r²SCAN predicts that cubic W3Mn (space group Fm-3m, cubic) has a G of 112 GPa and a Young's modulus of 293 GPa.
HSE06 with spin–orbit coupling predicts that the CdSSe (Se fraction 0.1875)/ZnSTe (Te fraction 0.75) heterojunction on InP(001) has a conduction band offset (ZnS0.25Te0.75 relative to CdS0.8125Se0.1875) of 1.020 eV, a valence band offset (CdS0.8125Se0.1875 relative to ZnS0.25Te0.75) of -1.104 eV, a calculated bandgap of CdS0.8125Se0.1875 of 1.905 eV and a calculated bandgap of ZnS0.25Te0.75 of 1.821 eV.
r²SCAN predicts that Fe12As5 (space group R32) has a Fe-3d N(EF) per eV per Fe atom of 0.51, an As-4s N(EF) per eV per As atom of 0.014 and an As-4p N(EF) per eV per As atom of 0.17.
r²SCAN gives the (01-18) surface of TlGa3(BO3)4 (space group R-3) (on: cation) an energy change upon H2O adsorption on a metal or metalloid ion of -1.18 eV, an energy change upon NH3 adsorption on a metal or metalloid ion of -1.48 eV and an adsorption energy difference (H2O minus NH3) at a metal or metalloid cation site of 0.30 eV.
r²SCAN predicts that monoclinic Hf2TiNi2Rh2As4 (space group Pm, monoclinic) has a G of 66.9 GPa, a Young's modulus of 175 GPa, a lateral contraction ratio ν of 0.31, a ρ_calc of 9.66 g/cm3, a bulk modulus under hydrostatic loading of 155 GPa and a universal elastic anisotropy index of 0.13.
r2SCAN+rVV10 gives cinnabar mercury telluride a bulk modulus B0 of 27 GPa. Experimentally, HgTe (zincblende, F-43m) has a bulk modulus of 42.3 GPa.
r²SCAN predicts that monoclinic europium orthotantalate (EuTaO4) (space group C2/c, monoclinic) has an electron mass 12° off the c-axis of 9.1 m₀, a conduction-band effective mass along b of 23 m₀ and an electron effective mass at 12° from the normal to the bc plane of 27 m₀.
r²SCAN predicts that a (001) slab of triclinic BaGa2SiS6 (space group P1, triclinic) (remark: may be polar) has a surface energy γ of 0.52 J/m².
r2SCAN+U gives rhombohedral Ce7O12 (space group R-3, rhombohedral) a 11 component of the elastic stiffness tensor in Voigt notation of 228 GPa, a 12 component of the elastic stiffness tensor in Voigt notation of 118 GPa, a 13 component of the elastic stiffness tensor in Voigt notation of 98.7 GPa, a 33 component of the elastic stiffness tensor in Voigt notation of 231 GPa, a 44 component of the elastic stiffness tensor in Voigt notation of 60.2 GPa and a 14 component of the elastic stiffness tensor in Voigt notation of -4.5 GPa.
r2SCAN+rVV10 predicts that Pm-3m HoTl(110) on Fd-3m La2Zr2O7(110) (remark: this method failed a lab check: work of separation) has a work of interfacial separation of 1.35 J/m².
r²SCAN gives the ZnO(000-1)/Cr interface an areal energy density of the interface of -0.04 J/m².
r2SCAN+U and HSE06 gives orthorhombic Ni2GaO2(BO3) (space group Pbam, orthorhombic) an electronic part of the relative permittivity (εel) of 3.79, a lattice contribution to the static dielectric constant of 5.45, an index of refraction (n) of 1.95, a n_max − n_min of 0.074, a normal-incidence reflectance below the band gap of 0.103 and an optical polarizability of 9.61 Å³ per formula unit.